First-principles data

monoclinic Ba2BiSbO6 by r2SCAN meta-GGA → unit cell volume 314.4 Å³, number of atoms in the cell 20
Mg2Zn5S7 [R3m] by HSE06 hybrid DFT → volume of the unit cell (hexagonal axes, 42 atoms) 870.4 Å³
MgHg4Se5 [I-4m2] by r²SCAN+rVV10 → unit cell volume 567.6 Å³, number of formula units Z 2, volume per atom 28.38 Å³
Ti2GeN [P63/mmc] by GGA-PBEsol → cell volume (8 atoms) 99.84 Å³, volume per atom 12.48 Å³
BaSrGe2Se4 [P2/m] by r2SCAN meta-GGA → unit cell volume 224.9 Å³, number of atoms in the cell 8, volume per atom 28.12 Å³
Fe3PtCo2 [Cmmm] by PET-OMat-S (machine-learned potential) → unit cell volume 146.5 Å³, number of formula units Z 2, volume per atom 12.20 Å³
Ca2RuO4 [Cmce] by MACE-MPA-0 (machine-learned potential) → unit cell volume (Z = 4) 356.3 Å³
TaPdTe3S [P3m1] by rVV10 → unit cell volume (Z = 1) 152.7 Å³
CoNiSi4 [P4/mmm] by r2SCAN meta-GGA → cell volume V (6 atoms) 75.76 Å³, volume per atom 12.63 Å³
Mo2Nb3N5 [R-3m] by GGA-PBE → unit cell volume (hexagonal axes, 30 atoms) 316.8 Å³
Si5CSn4 [R3m] by GFN1-xTB (tight binding) → cell volume V (hexagonal axes, Z = 3) 687.5 Å³
HfTiSn2S8 [C2/m] by PET-MAD-S 1.6 (machine-learned potential) → unit-cell volume 544.3 Å³, number of atoms in the cell 24
AuPd2In [I4/mmm] by mBEEF → unit-cell volume 131.1 Å³, number of formula units Z 2, volume per atom 16.39 Å³
TlLaO2 [R-3m] by HSE06 hybrid DFT → volume of the unit cell (hexagonal axes, 12 atoms) 232.6 Å³, volume per atom 19.38 Å³
RbLi2Br3 [Cmc21] by r2SCAN meta-GGA → cell volume (Z = 4) 752.2 Å³, volume per atom 31.34 Å³
4H diamond (C) [P63/mmc] by AM05 → unit-cell volume (8 atoms) 44.91 Å³
In2Cr3O12 [P213] by r2SCAN meta-GGA → unit cell volume 1197 Å³, number of formula units Z 4
GaSe [Fm-3m] by GGA-PBEsol → unit cell volume (Z = 4) 160.1 Å³, volume per atom 20.02 Å³
ReSSe [P63mc] by PBE+D3(BJ) → conventional cell volume 107.4 Å³, number of formula units Z 2
NbWMoSe6 [P3m1] by rVV10 → volume of the conventional unit cell 195.6 Å³, number of atoms in the cell 9, volume per atom 21.73 Å³
Hf3ZrS5Te3 [P3m1] by r²SCAN+D3(BJ) → unit cell volume (12 atoms) 305.1 Å³, volume per atom 25.43 Å³
Cu3ZnO4 [Pm-3m] by SevenNet-l3i5 (machine-learned potential) → unit cell volume 77.12 Å³, number of atoms in the cell 8, volume per atom 9.640 Å³
Tl2SnS3 [C2/m] by HSE06 hybrid DFT → unit-cell volume (Z = 4) 708.2 Å³, volume per atom 29.51 Å³
β-quartz-type BeF2 by r2SCAN meta-GGA → unit cell volume (Z = 3) 109.1 Å³
TiWCN [P4/mmm] by GGA-PBEsol → cell volume 39.24 Å³, number of atoms in the cell 4, volume per atom 9.809 Å³
Ag7PbP3S12 [P21/c] by SCAN → volume of the unit cell (92 atoms) 1993 Å³
MgZn5O6 [C2/m] by rigid-ion Morse (force field) → cell volume 219.1 Å³, number of formula units Z 2
ordered CdSe0.2Te0.8 [R3m] by bond-order (force field) → unit-cell volume (hexagonal axes) 979.8 Å³, number of atoms in the cell 30, volume per atom 32.66 Å³
In3Al2N3P2 [Cm] by PET-OMAD-S (machine-learned potential) → cell volume V (Z = 2) 331.8 Å³
MgCuP [Pnma] by r²SCAN+rVV10 → volume of the unit cell (12 atoms) 174.6 Å³, volume per atom 14.55 Å³
TiS2 [Pnma] by r2SCAN meta-GGA → unit-cell volume 193.4 Å³, number of formula units Z 4
GeIrTe [Pbca] by r2SCAN meta-GGA → unit-cell volume 479.3 Å³, number of atoms in the cell 24